Crystal; Space group; Theory; DMC correction to the cohesive energy [eV atom⁻¹]
Al1 Na1 Se2; I4/mcm; diffusion Monte Carlo on cohesion (with LDA's fixed nodes, against r²SCAN); 0.07
boron subarsenide; Pmna; diffusion Monte Carlo on cohesion (with LDA's fixed nodes, against r²SCAN); -0.13
cesium sulfide; Fm-3m; diffusion Monte Carlo on cohesion (with LDA's fixed nodes, against r²SCAN); 0.07
spinel magnesium scandium sulfide; -; diffusion Monte Carlo on cohesion (with LDA's fixed nodes, against r²SCAN); -0.09